Formula & Space group & Theory & Cell volume [Å³] & Number of atoms in the cell & Volume per atom [Å³] \\
\hline
BaCl$_{2}$ & No. 189 & PBEsol & 252.5 & 9 & 28.06 \\